Calculated properties

We ran PBEsol on a neutral V_Sr center in Sr₂Rh₃Pt (space group #166) (supercell of 24 atoms) and found that its near-Fermi-level density of states (DOS, window half-width ≈ 0.4 eV) is 1.152 states/eV per atom.